DFT (r2SCAN) predicts that orthorhombic Ba2Sr3Zn2 (#65) has an ε″ (interband, 3 eV) of 4.4 and an ε″ (interband, 5 eV) of 2.4.
DFT (r2SCAN) gives Pd6PtAg (P4/mmm) an ε″ (interband, 0.5 eV) of 131, an ε″ (interband, 0.75 eV) of 77, an ε″ (interband, 1 eV) of 49, an ε″ (interband, 1.25 eV) of 36, an ε″ (interband, 1.5 eV) of 30 and an ε″ (interband, 2 eV) of 18.